Calculated properties

When FeNi5Ir2 in Pbam is calculated with r²SCAN, the conventional cell volume (16 atoms) is 188.8 Å³.

When Al$_{2}$AgTl$_{3}$F$_{10}$ in Pmm2 is calculated with vdW-DF3-opt1, the cell volume is 287.4 Å³, the number of formula units Z is 1 and the volume per atom is 17.96 Å³.

We ran PET-MAD-S 1.6 (machine-learned potential) on CdScAsS in R3m and found that its cell volume (hexagonal axes, 12 atoms) is 322.6 Å³ and its volume per atom is 26.88 Å³.

When TiMoC in P31m is calculated with GGA-PBEsol, the volume of the unit cell is 110.4 Å³, the number of formula units Z is 3 and the volume per atom is 12.27 Å³.

When MnRuNiGa in I-4m2 is calculated with GGA-PBEsol, the cell volume V is 99.78 Å³ and the number of atoms in the cell is 8.

We ran r²SCAN on Ti4VGa3 in I4/mcm and found that its cell volume is 505.9 Å³, its number of formula units Z is 4 and its volume per atom is 15.81 Å³.

When FeCd$_{2}$AgO$_{4}$ in P2/m is calculated with GGA-PBEsol, the unit-cell volume (8 atoms) is 99.19 Å³ and the volume per atom is 12.40 Å³.

We ran optB86b-vdW on PbBrF in P4/nmm and found that its unit cell volume (6 atoms) is 133.1 Å³.

We ran PET-OMat-S (machine-learned potential) on Cu$_{2}$Ru$_{3}$AlCo$_{2}$ in I4mm and found that its volume of the unit cell is 202.2 Å³, its number of formula units Z is 2 and its volume per atom is 12.63 Å³.

We ran r²SCAN on W$_{7}$Ba$_{9}$O$_{27}$ in R$\bar{3}$m and found that its cell volume V (hexagonal axes) is 1788 Å³ and its number of formula units Z is 3.

When Ge3SeTe2 in P3m1 is calculated with CHGNet 0.3.0 (machine-learned potential), the cell volume is 155.8 Å³, the number of atoms in the cell is 6 and the volume per atom is 25.96 Å³.

When AuAgTa$_{2}$Zr$_{2}$ in P4mm is calculated with EAM (force field) (remark: doubtful: it relaxed to a cell whose proportions differ from the given one's by over 8%), the cell volume V is 118.1 Å³, the number of atoms in the cell is 6 and the volume per atom is 19.68 Å³.

We ran GGA-PBE on Rh$_{3}$O$_{4}$ in Fd$\bar{3}$m and found that its unit-cell volume (56 atoms) is 659.2 Å³.

When PdPtFe$_{2}$ in Pmmm is calculated with GGA-PBEsol, the unit cell volume is 53.18 Å³ and the number of formula units Z is 1.

When In$_{2}$Co in Fddd is calculated with MACE-MPA-0 (machine-learned potential), the unit-cell volume is 884.7 Å³ and the number of formula units Z is 16.

We ran PET-OMat-S (machine-learned potential) on Ru5Ni6Co in Immm and found that its unit cell volume (24 atoms) is 290.6 Å³.

When InAu$_{4}$ in Imma is calculated with MACE-MPA-0 (machine-learned potential), the unit cell volume (Z = 4) is 382.3 Å³ and the volume per atom is 19.11 Å³.

We ran GGA-PBE on HfSeO$_{5}$ in Pnma and found that its unit cell volume is 495.2 Å³ and its number of atoms in the cell is 28.

We ran MACE-MPA-0 (machine-learned potential) on CdPbSe$_{2}$ in Pmc2$_{1}$ and found that its volume of the unit cell (8 atoms) is 274.9 Å³.

We ran r²SCAN on AlIn$_{2}$Se$_{4}$ in I$\bar{4}$ and found that its unit cell volume (Z = 2) is 410.6 Å³.

We ran r2SCANh on AgDySe$_{2}$ in I4$_{1}$md and found that its unit cell volume is 393.6 Å³ and its number of atoms in the cell is 16.

We ran r2SCAN+SOC on Nb$_{2}$ZrSi$_{2}$ in P4/mbm and found that its unit cell volume is 166.7 Å³ and its number of atoms in the cell is 10.

When SrC$_{2}$-I is calculated with r²SCAN, the volume of the unit cell is 114.8 Å³ and the number of formula units Z is 2.

When NbKF$_{6}$ in Fm$\bar{3}$m is calculated with HSE, the unit cell volume is 759.5 Å³, the number of formula units Z is 4 and the volume per atom is 23.73 Å³.

When HgAlBSnO$_{6}$ in R3 is calculated with GGA-PBEsol, the volume of the unit cell (hexagonal axes, 30 atoms) is 354.8 Å³.

When VTiHf$_{4}$N$_{4}$ in Cm is calculated with r²SCAN, the cell volume V (Z = 2) is 254.9 Å³.

When Y$_{2}$Ge$_{2}$O$_{7}$ in P2$_{1}$/c is calculated with r²SCAN, the unit cell volume is 616.4 Å³ and the number of atoms in the cell is 44.

When Cd$_{2}$CsSe$_{3}$ in P4$_{1}$2$_{1}$2 is calculated with r2SCAN+rVV10, the unit cell volume is 1541 Å³, the number of formula units Z is 8 and the volume per atom is 32.11 Å³.

We ran vdW-DF2 on zabuyelite (Li$_{2}$CO$_{3}$) and found that its volume of the conventional unit cell (24 atoms) is 241.7 Å³.

When AlGaP$_{2}$ in P3m1 is calculated with PET-OMat-S (machine-learned potential), the unit cell volume is 83.58 Å³ and the number of atoms in the cell is 4.

We ran r²SCAN on Ag$_{3}$Pd$_{20}$P$_{6}$ in Fm$\bar{3}$m and found that its unit cell volume (Z = 4) is 1743 Å³ and its volume per atom is 15.03 Å³.

We ran r²SCAN on CuO in P4$_{2}$/mmc and found that its unit cell volume (4 atoms) is 43.17 Å³.